First-principles data

With r2SCAN meta-GGA, we obtain for the Mössbauer hyperfine parameters of 119Sn in Au<sub>3</sub>In<sub>2</sub>Sn<sub>2</sub> in C2/m, monoclinic a Sn Mössbauer shift δ (w.r.t. CaSnO<sub>3</sub> or SnO<sub>2</sub>) of 2.42 mm/s, a quadrupole splitting (QS) at the Sn site of 1.07 mm/s, a principal EFG component V<sub>zz</sub> at the Sn site of -11.7 ×10²¹ V/m² and an EFG asymmetry parameter η at the Sn site of 0.79.
Calculations on the Mössbauer hyperfine parameters of 119Sn in Rb<sub>2</sub>HgSnBr<sub>6</sub> in R-3, rhombohedral with r2SCAN+rVV10 yield a Sn Mössbauer shift δ (w.r.t. CaSnO<sub>3</sub> or SnO<sub>2</sub>) of 3.96 mm/s, a quadrupole splitting (QS) at the Sn site of -0.11 mm/s, a principal EFG component V<sub>zz</sub> at the Sn site of 1.37 ×10²¹ V/m² and an EFG asymmetry parameter η at the Sn site of 0.00.
Calculations on recoil-free γ-ray resonance absorption by tin-119 in Ca2YSnO in #123 with r2SCAN meta-GGA yield a Sn Mössbauer shift δ (w.r.t. CaSnO<sub>3</sub> or SnO<sub>2</sub>) of 1.63 mm/s, a quadrupole splitting (QS) at the Sn site of 0.11 mm/s, a principal EFG component V<sub>zz</sub> at the Sn site of -1.34 ×10²¹ V/m² and an EFG asymmetry parameter η at the Sn site of 0.00.
With r2SCAN meta-GGA, we obtain for the 119Sn Mössbauer spectrum of Ca2InSn in P21/m a Sn Mössbauer shift δ (w.r.t. CaSnO<sub>3</sub> or SnO<sub>2</sub>) of 1.91 mm/s, a quadrupole splitting (QS) at the Sn site of -0.25 mm/s, a principal EFG component V<sub>zz</sub> at the Sn site of 3.03 ×10²¹ V/m² and an EFG asymmetry parameter η at the Sn site of 0.18.